DFT results

Q: What does r2SCAN+U give for Ni(VO)2(PO4)2 in P21/c?
A: The shear modulus is 61.1 GPa, the Young's modulus (Y) is 155 GPa, the Poisson's ratio is 0.26, the mass density is 3.75 g/cm3, the bulk modulus B is 103 GPa and the universal anisotropy index A^U is 0.60.

Task: estimate the r²SCAN result for ordered CdSe0.8S0.2 in R3m.
Answer: shear modulus 16 GPa and Young's modulus (Y) 43 GPa

Task: estimate the r²SCAN result for Pd4Cu in I4/mmm.
Answer: shear modulus 51 GPa

Task: estimate the r²SCAN result for CaIrIn6 in P4/mmm.
Answer: shear modulus 22.9 GPa, Young's modulus (Y) 61.2 GPa, Poisson's ratio 0.33, mass density 7.61 g/cm3, bulk modulus B 61.7 GPa and universal anisotropy index A^U 0.06

Q: What does r²SCAN give for NdZnGe in P63/mmc?
A: The shear modulus is 57 GPa and the Young's modulus (Y) is 139 GPa.

Q: What does r²SCAN give for BaPd8P4 in I4/m?
A: The shear modulus is 32.7 GPa, the Young's modulus (Y) is 90.7 GPa, the Poisson's ratio is 0.39, the mass density is 8.20 g/cm3, the bulk modulus B is 133 GPa and the universal anisotropy index A^U is 0.31.

Q: What does r²SCAN give for ScRh2In in P4/mmm?
A: The shear modulus is 72.1 GPa, the Young's modulus (Y) is 189 GPa, the Poisson's ratio is 0.31, the mass density is 9.31 g/cm3, the bulk modulus B is 164 GPa and the universal anisotropy index A^U is 0.36.

Task: estimate the r²SCAN result for Ti2VIn in P4/mmm.
Answer: shear modulus 46 GPa